{"formula": "Sb4Te3", "sg": "R-3m", "xc": "r²SCAN+rVV10", "remark": "without LO-TO splitting", "maximum zone-center phonon frequency (no LO-TO splitting) [cm^-1]": 178}
{"formula": "MgHgPb2As3P", "sg": "#1", "case": "in the unit cell of MgHgSn2As3P", "xc": "PET-OMAD-S+D3(BJ) (machine-learned potential)", "remark": "without LO-TO splitting", "maximum zone-center phonon frequency (no LO-TO splitting) [cm^-1]": 381}